Computed values

Compound	Space group	System	Functional	Calculated energy gap [eV]	measured
C4H17N8O4PS2	P-1	-	HSE06 hybrid DFT	4.19	-
Cu2CdSiSe3S	Cm	-	HSE06 hybrid DFT	1.71	-
C6H2Cl2O4	P2_1/c	at 3 GPa	r2SCAN meta-GGA	0.98	-
Sc2O3	R-3	-	HSE06 hybrid DFT	5.91	Sc2O3 (cubic, Ia-3): band gap = 6.0 eV